Q: What does PBEsol give for WMoRu (P4/nmm)?
A: The formation energy is 0.12 eV/atom.